With r2SCAN, we obtain for Co$_{3}$ZnSn$_{2}$ [P6/mmm] an average volume per atom of 17 Å^3/atom.
Calculations on Mn$_{3}$Co$_{2}$RuAs$_{3}$ [Amm2] with r2SCAN yield a shortest Co–As distance of 2.35 Å, a shortest Ru–As distance of 2.44 Å and a shortest Mn–As distance of 2.53 Å.
As measured, GaF3 (R-3c) has a band gap of 9.8 eV. With r2SCAN0, we obtain for alpha-gallium(III) fluoride a calculated VBM–CBM gap of 9.4 eV.
With r2SCAN, we obtain for Cu$_{2}$Al$_{2}$TeS$_{3}$ [C2] an energy above the ground-state hull of 46 meV per atom, an atomization energy per atom of 4.05 eV per atom, a density of 4.13 g/cm³ and a ΔH$_{f}$ (incl. SOC) of -0.786 eV per atom.
Calculations on MgCd$_{2}$NpO$_{6}$ [P2$_{1}$/c] with r2SCAN+U yield a Bader partial charge averaged over Mg sites of 1.77 e, a Bader partial charge averaged over Cd sites of 1.33 e, a Bader partial charge averaged over Np sites of 2.80 e and a Bader partial charge averaged over O sites of -1.20 e.
Calculations on Ti on Ta's site in M'-LuTaO4 [P2/c] with r2SCAN with HSE06 band edges yield a 0–0 transition energy for electron capture starting from charge state 0 of 4.58 eV, a lattice reorganization energy λ (e⁻ capture, initial q = 0) of 1.17 eV, a mean phonon energy E$_{ph}$ for capture of an electron by the 0 charge state of 54 meV, a lower bound on the Huang–Rhys factor S for electron capture in charge state 0 of 21.5, a classical electron capture barrier for charge state 0 of 2.50 eV and a PL band maximum ħω_max for radiative capture of a CBM electron in charge state 0 of 3.41 eV.
With PBEsol+SOC, we obtain for SrCrO$_{2}$ [P4/mmm] a net magnetization of 0.0 Bohr magnetons per atom.
With MACE-MPA-0 (machine-learned potential), we obtain for La$_{6}$As$_{2}$SbBi$_{2}$P [C2/m] an average volume per atom of 33 Å^3/atom.
With r2SCAN, we obtain for Hf3CuAl3Si2 [P-62m] a shortest Cu–Al distance of 2.50 Å, a shortest Al–Si distance of 2.57 Å and a shortest Hf–Cu distance of 2.65 Å.
Calculations on HfCoZn$_{11}$ [C2/m] with r2SCAN yield a Bader partial charge averaged over Hf sites of 1.51 e, a Bader partial charge averaged over Co sites of -0.35 e and a Bader partial charge averaged over Zn sites of -0.11 e.
With r2SCAN, we obtain for ThTa2O7 [Imma] a density of 8.50 g/cm³, an energy above the lowest-energy combination of other phases of 107 meV per atom and an atomization energy per atom of 7.51 eV per atom.
With r2SCAN, we obtain for Y$_{7}$Ni$_{2}$S$_{2}$ [Imm2] a shortest Y–Ni distance of 2.76 Å and a shortest Y–S distance of 2.88 Å.
Calculations on C$_{12}$H$_{16}$Cu$_{3}$N$_{16}$O$_{2}$ [C2/m] with r2SCAN+rVV10 yield a bulk modulus B$_{0}$ of 36 GPa.
Calculations on K$_{5}$AmO$_{5}$ [C2/m] with HSE06 yield a calculated VBM–CBM gap of 2.6 eV.
With r2SCAN, we obtain for Na$_{3}$Np$_{2}$ZrS$_{6}$ [C2/m] a heat of formation of -1.8 eV per atom.
Calculations on holes in the valence band of monoclinic rubidium dihydrogen orthophosphate [P2$_{1}$/m] with HSE06+SOC (remark: The holes are so heavy that they may hop rather than move in bands, which the calculation assumes) yield a thermoelectric power (TEP) at room temperature with doping of 1e+18 per cubic centimetre of 707 μV K⁻¹, a thermoelectric power (TEP) at room temperature with doping of 1e+19 per cubic centimetre of 508 μV K⁻¹, a thermoelectric power (TEP) at room temperature with doping of 1e+20 per cubic centimetre of 312 μV K⁻¹ and a thermoelectric power (TEP) at room temperature with doping of 1e+21 per cubic centimetre of 128 μV K⁻¹.
With HSE06+BSE, we obtain for XeF$_{2}$ (xenon(II) fluoride) [I4/mmm] (under uniaxial strain of -1.5% in the [001] direction) a binding energy of the first direct exciton of 3.485 eV and a lowest bright exciton energy of 2.795 eV.
Calculations on ScMg8Pt6 [R-3] with r2SCAN yield an elastic stiffness constant C$_{11}$ of 149 GPa, an elastic stiffness constant C$_{12}$ of 71.7 GPa, an elastic stiffness constant C$_{13}$ of 65.0 GPa, an elastic stiffness constant C$_{33}$ of 166 GPa, an elastic stiffness constant C$_{44}$ of 39.6 GPa and an elastic stiffness constant C$_{14}$ of 0.4 GPa.
With the study of adsorption in HSE06+D4 (starting from r2SCAN's structures), we obtain for the ZrMoN$_{2}$(101) surface [Pnma] a ΔE_H* (HSE06+D4) of -1.25 eV.
When HgTe (F-43m) is measured, the surface ionisation energy is 5.5 eV (photoelectric threshold). With r2SCAN+rVV10, we obtain for the (10-10) surface of HgTe [P3221] (ending in Te over Hg, from the bulk band edges) a valence band maximum below the vacuum level of 4.9 eV.
Experiment gives ZnGa2Se4 (I-4) a band gap of 2.2 eV (defect chalcopyrite, 298 K, approximate). Calculations on defect chalcopyrite zinc selenogallate with r2SCAN0 yield a calculated E$_{g}$^dir of 3.54 eV.
With HSE06, we obtain for V$_{2}$CoIrSi$_{2}$ [P-4m2] a density of 8.040 g/cm³, a mean NN distance of 2.375 Å, a lattice parameter a of 3.892 Å, a c of 11.16 Å and an average first-shell bond length around the V site of 2.600 Å.
Calculations on Li$_{10}$Rh$_{2}$H$_{7}$ [P3m1] with r2SCAN (remark: the magnetic order is undecided) yield a largest atomic magnetic moment of 0.32 μ_B, a μ_0M_s of 0.00 T, an absolute spin polarisation at the Fermi level of 2 % and a lowest energy among non-FM spin configurations, referenced to FM of -1.4 meV per magnetic atom.
With r2SCAN, we obtain for NdAlO3 [R-3c] (at 600 K) an intragranular κ$_{lat}$ along the a axis (grain size 100 nm) of 3.6 W/m-K, a b-axis κ$_{ph}$ within one 100 nm crystallite of 3.6 W/m-K and a κ$_{L}$ along c in a single 100 nm grain of 4.9 W/m-K.